Simulation summary

HSE gives interstitial Zr in tetragonal ZrO2 (remark: further charges may be stable) a (1+/0) donor level above the valence band of 4.28 eV and a (1+/0) donor level below the conduction band of 1.44 eV.

r²SCAN predicts that Y4GePSe2 (space group P2/m) has a ⟨V_Bader⟩(Y) of 15.8 Å³, a ⟨V_Bader⟩(Ge) of 33.6 Å³, a ⟨V_Bader⟩(P) of 31.6 Å³ and a ⟨V_Bader⟩(Se) of 32.8 Å³.

r²SCAN gives CaMg4Cu2 (space group Cmmm, No. 65) a small-sphere absorption in water over the 400–700 nm range of 20 μm²/μm³ and a small-sphere absorption in water over the 700–1350 nm range of 1.7 μm²/μm³.

r2SCAN+rVV10 with HSE06 band edges predicts that cubic CeO2(111) on a wurtz-stannite Cu2CdSiSe4(010) substrate has a VBO (CeO2 − Cu2CdSiSe4) of -2.00 eV and a CBO (CeO2 − Cu2CdSiSe4) of -0.10 eV.

r2SCAN+rVV10 with HSE06 band edges gives PtSeS on Cu2WS4 a CBO (PtSeS − Cu2WS4) of -0.679 eV.

r2SCAN+rVV10 gives CeY2I6 (space group C2/m, No. 12) a volume per atom of 38 A^3/atom.

r²SCAN gives ScZr2 (space group C2/m, No. 12) an interband contribution to ε2 at 0.5 eV of 60, an interband contribution to ε2 at 0.75 eV of 57, an interband contribution to ε2 at 1 eV of 40, an interband contribution to ε2 at 1.25 eV of 31, an interband contribution to ε2 at 1.5 eV of 28 and an interband contribution to ε2 at 2 eV of 27.

r2SCAN with HSE06 band edges predicts that interstitial Na in Na2PtSe2 (space group Cmc21) (in the growth that favours it most) has a formation energy with the Fermi level at midgap of 1.38 eV.